When ReSi<sub>2</sub>O<sub>3</sub>(PO<sub>4</sub>)<sub>3</sub> (No. 2) is calculated with r2SCAN, the hole mass m<sub>h</sub> at 2° off the b-axis is 3.0 m_e and the m* of holes at 6° from the normal to (001) is 22 m_e.